DFT results

When CaZn(CO3)2 (R32, no. 155) (nonmagnetic calculation) is calculated with r²SCAN, the ΔEf is -1.96 eV/atom.
We ran r²SCAN on K2Hg5Se6 (P-4m2, no. 115) and found that its ΔEf is -0.46 eV/atom.
We ran r²SCAN+U on Li5Fe3O8 (P1, no. 1) and found that its ΔEf is -1.86 eV/atom.
We ran r²SCAN+rVV10 on BaMgAs2O7 (P-1) and found that its ΔEf is -2.16 eV/atom.
We ran r²SCAN on HgZn(SeCN)4 (I-4, no. 82) and found that its ΔEf is 0.18 eV/atom.
When CsAlTi2O6 (C2/m, no. 12) is calculated with r²SCAN+rVV10, the ΔEf is -3.21 eV/atom.
When Li2AuBi (F-43m) is calculated with r²SCAN+rVV10, the ΔEf is -0.45 eV/atom.
When Gd4BiO4Cl (Cmmm, no. 65) is calculated with r²SCAN+rVV10, the ΔEf is -3.16 eV/atom.
We ran HSE06+D3 on Cs2NaYI6 (Fm-3m, no. 225) and found that its ΔEf is -1.65 eV/atom.
We ran r²SCAN on CsTaO3 (R3m) and found that its ΔEf is -2.64 eV/atom.
When CaRh2O4 (P2/m, no. 10) is calculated with r²SCAN, the ΔEf is -1.58 eV/atom.
We ran r²SCAN on Na2CuAs (Cmcm) and found that its ΔEf is -0.47 eV/atom.